Calculated properties

| crystal | method | log10 of the selectivity for oxide |
|---|---|---|
| B(CCC(F)(F)F)Cl<sub>2</sub> molecule at a temperature of 100 °C | B3LYP-D3(BJ) saddle energies with OrbMol vibrations in transition-state theory | -4.99 |